Calculated properties

Within r²SCAN, Ho2Cr2C3 (C2/m) is found to have a largest spin moment within a sphere without 4f moments of 0.75 μB.
double perovskite IrSm2NaO6 was studied in r²SCAN, where its largest spin moment within a sphere without 4f moments equals 0.84 μB and its best other order less best altermagnet equals -10 meV per magnetic atom.
AlCo2Tb2 (Immm, no. 71) was studied in r²SCAN, where its largest spin moment within a sphere without 4f moments equals 1.19 μB.
MnNd2BaS5 (I4/mcm, no. 140) was studied in r²SCAN, where its largest spin moment within a sphere without 4f moments equals 3.99 μB.
Er3FeSi3 (C2/m) was studied in r²SCAN, where its largest spin moment within a sphere without 4f moments equals 2.27 μB.